According to r²SCAN+rVV10, Na2PdSn3 intermetallic (#123) has a unit-cell volume of 137.9 Å³ and a number of atoms in the cell of 6.

According to SCAN, strontium silver antimonide (SrAgSb) (#187) has a unit-cell volume (Z = 1) of 85.82 Å³.

According to vdW-DF3-opt2, SnGeO2 (P21) has a unit-cell volume of 141.0 Å³, a number of formula units Z of 2 and a volume per atom of 17.62 Å³.

According to GGA-PBEsol, silver chromium disulfide (AgCrS2) (#160) has a unit-cell volume (hexagonal axes) of 209.0 Å³ and a number of formula units Z of 3.

At the PET-OMAD-S (machine-learned potential) level, V3Mo4 intermetallic (#148) shows a unit-cell volume (hexagonal axes, Z = 6) of 596.9 Å³.

According to LDA, scandium aluminum nitride (Sc2AlN3) (#12) has a unit-cell volume of 241.7 Å³ and a number of formula units Z of 4.

According to GGA-PBE, BClNa4O3 (#160) has a unit-cell volume (hexagonal axes, 27 atoms) of 511.9 Å³.

According to GGA-PBE, Bi4PO4Cl (C2/m) has a unit-cell volume (20 atoms) of 389.4 Å³.

At the LDA level, TaNbV2N4 (Pmm2) shows a unit-cell volume (8 atoms) of 76.00 Å³.

At the r²SCAN level, orthorhombic copper diselenide shows a unit-cell volume of 117.4 Å³ and a number of formula units Z of 2.

At the r²SCAN level, barium strontium silicide (BaSrSi) (#216) shows a unit-cell volume (12 atoms) of 481.6 Å³.

According to GGA-PBEsol, hafnium zirconium niobium oxide (Hf2ZrNbO8) (#21) has a unit-cell volume of 328.2 Å³ and a number of atoms in the cell of 24.

At the GGA-PBEsol level, zirconium aluminum oxide (Zr2AlO) (#194) shows a unit-cell volume of 125.8 Å³ and a number of atoms in the cell of 8.

At the r²SCAN level, VRh intermetallic (#65) shows a unit-cell volume (8 atoms) of 108.2 Å³.

At the GGA-PBEsol level, zirconium tungsten germanide (ZrWGe) (#139) shows a unit-cell volume of 209.3 Å³ and a number of formula units Z of 4.

According to optB88-vdW, S2Se2SnTa (#156) has a unit-cell volume of 137.9 Å³ and a number of formula units Z of 1.